{"compound": "PrPt2B2C", "space_group": "I4/mmm", "method": "r2SCAN", "R at λ = 450 nm [%]": 39, "R at λ = 550 nm [%]": 41, "R at λ = 633 nm [%]": 41, "R at λ = 650 nm [%]": 42}
{"compound": "Ti2MoSb", "space_group": "P4/mmm", "method": "LDA", "cell volume per atom [Å^3/atom]": 16.4}
{"compound": "Ca8In3", "space_group": "P-1", "system": "(010) surface, ending in In over 2 Ca", "method": "r2SCAN", "E_vac − EF [eV]": 3.10}
{"compound": "CdGa4P4S", "space_group": "R3m", "method": "PET-OMAD-S (machine-learned potential)", "lowest ω_opt(Γ) (< 0 if imaginary) [cm^-1]": 41.74, "direction-averaged lattice contribution to the thermal conductivity at 300 K [W/(m·K)]": 21.12, "κL (⊥ c, 300 K) [W/(m·K)]": 26.20, "lattice thermal conductivity κL along c at 300 K [W/(m·K)]": 10.96, "average lattice thermal conductivity of the isotopically pure crystal at 300 K [W/(m·K)]": 22.53}
{"compound": "Ni2Ta11Se8", "space_group": "Pnnm", "method": "r2SCAN", "Ni-3d N(EF) per eV per Ni atom": 1.04, "Ta-5d N(EF) per eV per Ta atom": 0.88, "Se-4p N(EF) per eV per Se atom": 0.17}
{"compound": "Sr3Ir2O7", "space_group": "P2/c", "method": "r2SCAN", "energy above the convex hull [meV per atom]": 30, "cohesive energy (E_coh) [eV atom⁻¹]": 5.32, "theoretical density [g cm⁻³]": 7.94, "heat of formation with spin-orbit effects included [eV atom⁻¹]": -2.052}
{"compound": "molybdenum ferrite", "space_group": "C2/m", "method": "r2SCAN+U and HSE06", "high-frequency relative permittivity": 6.52, "ionic contribution to the dielectric constant": 5.38, "refractive index (RI)": 2.55, "birefringence": 0.351, "sub-bandgap reflectance": 0.191, "electronic polarizability [Å³ per formula unit]": 12.4}
{"compound": "La4PSeS2", "space_group": "P2/m", "method": "r2SCAN+rVV10", "hyperbolic spectral bandwidth Δ(ħω) [eV]": 0.00, "average interband ε₂ between 800 and 2500 nm": 6.3}